{"formula": "Sc7Pd2TeSe", "sg": "Imm2", "xc": "DFT-r2SCAN", "bare Drude plasma energy [eV]": 2.05, "unscreened plasma energy (minimum over polarisation directions) [eV]": 0.84, "energy of the lowest-lying plasmon [eV]": 14.49, "localised surface plasmon Q factor (−ε1/ε2) for 633 nm light": 0.10, "αs (opaque sample) [%]": 50, "visible light transmittance of a 10 nm film [%]": 42}
{"formula": "Zr2CrAl3", "sg": "P6_3/mmc", "xc": "DFT-r2SCAN", "bare Drude plasma energy [eV]": 2.75, "unscreened plasma energy (minimum over polarisation directions) [eV]": 2.31, "energy of the lowest-lying plasmon [eV]": 16.51, "localised surface plasmon Q factor (−ε1/ε2) for 633 nm light": 0.01, "αs (opaque sample) [%]": 46, "visible light transmittance of a 10 nm film [%]": 23}
{"formula": "Mg2CuGe2", "sg": "C2/m", "xc": "DFT-r2SCAN", "bare Drude plasma energy [eV]": 4.83, "unscreened plasma energy (minimum over polarisation directions) [eV]": 3.95, "energy of the lowest-lying plasmon [eV]": 15.26, "αs (opaque sample) [%]": 45, "visible light transmittance of a 10 nm film [%]": 18, "bandwidth of hyperbolic dispersion [eV]": 0.04}
{"formula": "Sc5Ga4", "sg": "C2/m", "xc": "DFT-r2SCAN", "bare Drude plasma energy [eV]": 2.37, "unscreened plasma energy (minimum over polarisation directions) [eV]": 2.10, "energy of the lowest-lying plasmon [eV]": 14.07, "localised surface plasmon Q factor (−ε1/ε2) for 633 nm light": 0.22, "αs (opaque sample) [%]": 45, "visible light transmittance of a 10 nm film [%]": 37}
{"formula": "Ca2RhSn2", "sg": "C2/m", "xc": "DFT-r2SCAN", "bare Drude plasma energy [eV]": 3.27, "unscreened plasma energy (minimum over polarisation directions) [eV]": 2.27, "energy of the lowest-lying plasmon [eV]": 12.85, "localised surface plasmon Q factor (−ε1/ε2) for 633 nm light": 0.01, "αs (opaque sample) [%]": 48, "visible light transmittance of a 10 nm film [%]": 33}
{"formula": "CaCo2Zn", "sg": "R3m", "xc": "DFT-r2SCAN", "bare Drude plasma energy [eV]": 4.17, "unscreened plasma energy (minimum over polarisation directions) [eV]": 2.45, "energy of the lowest-lying plasmon [eV]": 12.07, "αs (opaque sample) [%]": 46, "visible light transmittance of a 10 nm film [%]": 29, "bandwidth of hyperbolic dispersion [eV]": 0.00}
{"formula": "HfRhSn", "sg": "P-62c", "xc": "DFT-r2SCAN", "bare Drude plasma energy [eV]": 1.89, "unscreened plasma energy (minimum over polarisation directions) [eV]": 1.06, "energy of the lowest-lying plasmon [eV]": 16.52, "αs (opaque sample) [%]": 48, "visible light transmittance of a 10 nm film [%]": 19, "bandwidth of hyperbolic dispersion [eV]": 0.00}
{"formula": "BaPd2Zn", "sg": "R-3m", "xc": "DFT-r2SCAN", "bare Drude plasma energy [eV]": 4.82, "unscreened plasma energy (minimum over polarisation directions) [eV]": 3.23, "energy of the lowest-lying plasmon [eV]": 6.32, "localised surface plasmon Q factor (−ε1/ε2) for 633 nm light": 0.14, "αs (opaque sample) [%]": 44, "visible light transmittance of a 10 nm film [%]": 43}
{"formula": "Sr2Pt4BiAs3", "sg": "P-4m2", "xc": "DFT-r2SCAN", "bare Drude plasma energy [eV]": 3.85, "unscreened plasma energy (minimum over polarisation directions) [eV]": 2.82, "energy of the lowest-lying plasmon [eV]": 13.12, "localised surface plasmon Q factor (−ε1/ε2) for 633 nm light": 0.22, "αs (opaque sample) [%]": 44, "visible light transmittance of a 10 nm film [%]": 40}
{"formula": "SrAg", "sg": "Pnma", "xc": "DFT-r2SCAN", "bare Drude plasma energy [eV]": 3.13, "unscreened plasma energy (minimum over polarisation directions) [eV]": 2.64, "energy of the lowest-lying plasmon [eV]": 4.30, "width of the transparent window on the high-energy side of the plasmon [eV]": 0.00, "localised surface plasmon Q factor (−ε1/ε2) for 633 nm light": 0.96, "αs (opaque sample) [%]": 33}
{"formula": "SrRhV2O8", "sg": "P-3m1", "xc": "DFT-r2SCAN", "bare Drude plasma energy [eV]": 0.99, "unscreened plasma energy (minimum over polarisation directions) [eV]": 0.39, "energy of the lowest-lying plasmon [eV]": 0.87, "width of the transparent window on the high-energy side of the plasmon [eV]": 0.48, "αs (opaque sample) [%]": 80, "visible light transmittance of a 10 nm film [%]": 84}
{"formula": "Sc2InSb", "sg": "I-4m2", "xc": "DFT-r2SCAN", "bare Drude plasma energy [eV]": 3.35, "unscreened plasma energy (minimum over polarisation directions) [eV]": 2.63, "energy of the lowest-lying plasmon [eV]": 14.23, "αs (opaque sample) [%]": 47, "visible light transmittance of a 10 nm film [%]": 22, "bandwidth of hyperbolic dispersion [eV]": 0.00}
{"formula": "Rh3IrGe4", "sg": "Pm", "xc": "DFT-r2SCAN", "bare Drude plasma energy [eV]": 4.25, "unscreened plasma energy (minimum over polarisation directions) [eV]": 2.55, "energy of the lowest-lying plasmon [eV]": 20.57, "αs (opaque sample) [%]": 51, "visible light transmittance of a 10 nm film [%]": 23, "bandwidth of hyperbolic dispersion [eV]": 0.27}
{"formula": "Sr3Rh4Si4", "sg": "Immm", "xc": "DFT-r2SCAN", "bare Drude plasma energy [eV]": 3.29, "unscreened plasma energy (minimum over polarisation directions) [eV]": 1.88, "energy of the lowest-lying plasmon [eV]": 14.51, "localised surface plasmon Q factor (−ε1/ε2) for 633 nm light": 0.15, "αs (opaque sample) [%]": 43, "visible light transmittance of a 10 nm film [%]": 33}
{"formula": "NiAlSi", "sg": "R-3m", "xc": "DFT-r2SCAN", "bare Drude plasma energy [eV]": 6.62, "unscreened plasma energy (minimum over polarisation directions) [eV]": 6.15, "energy of the lowest-lying plasmon [eV]": 18.52, "αs (opaque sample) [%]": 38, "visible light transmittance of a 10 nm film [%]": 41, "bandwidth of hyperbolic dispersion [eV]": 0.00}
{"formula": "CaPd6Al12", "sg": "R-3m", "xc": "DFT-r2SCAN", "bare Drude plasma energy [eV]": 2.32, "unscreened plasma energy (minimum over polarisation directions) [eV]": 2.26, "energy of the lowest-lying plasmon [eV]": 16.44, "αs (opaque sample) [%]": 40, "visible light transmittance of a 10 nm film [%]": 14, "bandwidth of hyperbolic dispersion [eV]": 0.00}
{"formula": "YB2C", "sg": "Pbam", "xc": "DFT-r2SCAN", "bare Drude plasma energy [eV]": 3.74, "unscreened plasma energy (minimum over polarisation directions) [eV]": 3.19, "energy of the lowest-lying plasmon [eV]": 17.44, "αs (opaque sample) [%]": 54, "visible light transmittance of a 10 nm film [%]": 51, "bandwidth of hyperbolic dispersion [eV]": 0.00}
{"formula": "MgHf2ZrRh4", "sg": "R-3m", "xc": "DFT-r2SCAN", "bare Drude plasma energy [eV]": 4.87, "unscreened plasma energy (minimum over polarisation directions) [eV]": 4.79, "energy of the lowest-lying plasmon [eV]": 12.58, "αs (opaque sample) [%]": 47, "visible light transmittance of a 10 nm film [%]": 42, "bandwidth of hyperbolic dispersion [eV]": 0.00}
{"formula": "Y3Rh2Cu", "sg": "P4/mmm", "xc": "DFT-r2SCAN", "bare Drude plasma energy [eV]": 4.80, "unscreened plasma energy (minimum over polarisation directions) [eV]": 4.63, "energy of the lowest-lying plasmon [eV]": 11.57, "localised surface plasmon Q factor (−ε1/ε2) for 633 nm light": 0.45, "αs (opaque sample) [%]": 40, "visible light transmittance of a 10 nm film [%]": 44}
{"formula": "Sc6InP2S3", "sg": "C2/m", "xc": "DFT-r2SCAN", "bare Drude plasma energy [eV]": 3.18, "unscreened plasma energy (minimum over polarisation directions) [eV]": 2.91, "energy of the lowest-lying plasmon [eV]": 17.88, "αs (opaque sample) [%]": 53, "visible light transmittance of a 10 nm film [%]": 43, "bandwidth of hyperbolic dispersion [eV]": 0.00}
{"formula": "Pd9InBi2", "sg": "P4/mmm", "xc": "DFT-r2SCAN", "bare Drude plasma energy [eV]": 2.81, "unscreened plasma energy (minimum over polarisation directions) [eV]": 2.24, "localised surface plasmon Q factor (−ε1/ε2) for 633 nm light": 0.24, "αs (opaque sample) [%]": 36, "visible light transmittance of a 10 nm film [%]": 14, "bandwidth of hyperbolic dispersion [eV]": 0.00}
{"formula": "IrPtAg", "sg": "P4/nmm", "xc": "DFT-r2SCAN", "bare Drude plasma energy [eV]": 5.96, "unscreened plasma energy (minimum over polarisation directions) [eV]": 4.78, "localised surface plasmon Q factor (−ε1/ε2) for 633 nm light": 0.80, "αs (opaque sample) [%]": 25, "visible light transmittance of a 10 nm film [%]": 16, "bandwidth of hyperbolic dispersion [eV]": 0.00}
{"formula": "SrAlSi", "sg": "P-6m2", "xc": "DFT-r2SCAN", "bare Drude plasma energy [eV]": 3.73, "unscreened plasma energy (minimum over polarisation directions) [eV]": 2.78, "energy of the lowest-lying plasmon [eV]": 12.65, "αs (opaque sample) [%]": 59, "visible light transmittance of a 10 nm film [%]": 41, "bandwidth of hyperbolic dispersion [eV]": 0.09}
{"formula": "YRh4ZnAl2", "sg": "P4/mmm", "xc": "DFT-r2SCAN", "bare Drude plasma energy [eV]": 3.82, "energy of the lowest-lying plasmon [eV]": 16.50, "αs (opaque sample) [%]": 47, "visible light transmittance of a 10 nm film [%]": 24, "bandwidth of hyperbolic dispersion [eV]": 0.00, "average interband contribution to Im(ε) in the 800–2500 nm range": 26}
{"formula": "Zr4Zn3In", "sg": "P4/mmm", "xc": "DFT-r2SCAN", "bare Drude plasma energy [eV]": 2.81, "unscreened plasma energy (minimum over polarisation directions) [eV]": 1.66, "energy of the lowest-lying plasmon [eV]": 14.79, "αs (opaque sample) [%]": 44, "visible light transmittance of a 10 nm film [%]": 19, "bandwidth of hyperbolic dispersion [eV]": 0.00}
{"formula": "LaRhAu2", "sg": "C2/c", "xc": "DFT-r2SCAN", "bare Drude plasma energy [eV]": 3.14, "unscreened plasma energy (minimum over polarisation directions) [eV]": 2.73, "energy of the lowest-lying plasmon [eV]": 11.43, "αs (opaque sample) [%]": 47, "visible light transmittance of a 10 nm film [%]": 26, "bandwidth of hyperbolic dispersion [eV]": 0.00}
{"formula": "Zr5TaRu6", "sg": "Immm", "xc": "DFT-r2SCAN", "bare Drude plasma energy [eV]": 4.61, "unscreened plasma energy (minimum over polarisation directions) [eV]": 4.49, "energy of the lowest-lying plasmon [eV]": 12.39, "αs (opaque sample) [%]": 44, "visible light transmittance of a 10 nm film [%]": 21, "bandwidth of hyperbolic dispersion [eV]": 0.00}
{"formula": "Pd3Bi2Se", "sg": "C2/c", "xc": "DFT-r2SCAN", "bare Drude plasma energy [eV]": 3.53, "unscreened plasma energy (minimum over polarisation directions) [eV]": 2.64, "energy of the lowest-lying plasmon [eV]": 15.72, "localised surface plasmon Q factor (−ε1/ε2) for 633 nm light": 0.41, "αs (opaque sample) [%]": 33, "visible light transmittance of a 10 nm film [%]": 19}
{"formula": "YRuCu", "sg": "Imma", "xc": "DFT-r2SCAN", "bare Drude plasma energy [eV]": 4.27, "unscreened plasma energy (minimum over polarisation directions) [eV]": 3.48, "energy of the lowest-lying plasmon [eV]": 13.30, "localised surface plasmon Q factor (−ε1/ε2) for 633 nm light": 0.11, "αs (opaque sample) [%]": 38, "visible light transmittance of a 10 nm film [%]": 18}
{"formula": "TbScGe", "sg": "I4/mmm", "xc": "DFT-r2SCAN", "bare Drude plasma energy [eV]": 2.27, "unscreened plasma energy (minimum over polarisation directions) [eV]": 1.53, "energy of the lowest-lying plasmon [eV]": 14.70, "αs (opaque sample) [%]": 54, "visible light transmittance of a 10 nm film [%]": 27, "bandwidth of hyperbolic dispersion [eV]": 0.00}
{"formula": "PdCu5", "sg": "Amm2", "xc": "DFT-r2SCAN", "bare Drude plasma energy [eV]": 7.01, "unscreened plasma energy (minimum over polarisation directions) [eV]": 6.76, "localised surface plasmon Q factor (−ε1/ε2) for 633 nm light": 0.78, "αs (opaque sample) [%]": 27, "visible light transmittance of a 10 nm film [%]": 30, "bandwidth of hyperbolic dispersion [eV]": 0.00}
{"formula": "ThIrBC", "sg": "P4/nmm", "xc": "DFT-r2SCAN", "bare Drude plasma energy [eV]": 3.36, "unscreened plasma energy (minimum over polarisation directions) [eV]": 3.31, "energy of the lowest-lying plasmon [eV]": 16.79, "αs (opaque sample) [%]": 52, "visible light transmittance of a 10 nm film [%]": 27, "bandwidth of hyperbolic dispersion [eV]": 0.00}